Computed values

With DFT (r2SCAN), we obtain for boron on the beryllium site next to boron on the beryllium site in wurtzite beryllium oxide in No. 186 (remark: B_Be–B_Be(-6) has rearranged away from the named sites; some electrons of B_Be–B_Be(-6) may be the host's own; B_Be–B_Be(-6) may not be converged) a metastable transition level above valence band (-5/-6) of 7.45 eV.

Calculations on O on P's site next to P on In's site in zinc-blende InP in F-43m with DFT (r2SCAN) yield a metastable transition level above valence band (+3/+2) of 0.45 eV.

Calculations on aluminum on the silicon site next to oxygen at an interstitial site in 4H-silicon carbide with DFT (r2SCAN) yield a metastable transition level above valence band (-2/-3) of 1.72 eV.

With DFT (r2SCAN), we obtain for barium on the hafnium site next to magnesium on the hafnium site in monoclinic hafnia (remark: the host may rearrange around Ba_Hf–Mg_Hf(-2)) a metastable transition level above valence band (-1/-2) of 0.39 eV and a metastable transition level above valence band (-2/-3) of 1.71 eV.